DFT results

PdPtF6 (R-3), +1% uniaxial strain along [0001] by PBEsol+DMFT -> largest lasting moment of a d shell in the paramagnet 1.766 μB, largest instantaneous moment of a d shell 1.835 μB
Ca2Ru2O7 (I41/amd), Cl substituting for O (next to 4 Ca), 1 in 28 by PBEsol+DMFT -> largest lasting moment of a d shell in the paramagnet 1.235 μB, largest instantaneous moment of a d shell 2.040 μB
Mn₂GeSe₄ (I4̄2m), uniaxial strain ∥ [001]: -0.8% by PBEsol+DMFT -> largest lasting moment of a d shell in the paramagnet 4.702 μB, largest instantaneous moment of a d shell 4.734 μB
RhRuP (F4̄3m) by PBEsol+DMFT -> largest lasting moment of a d shell in the paramagnet 0.174 μB, largest instantaneous moment of a d shell 1.491 μB, mass enhancement of the quasiparticles 1.180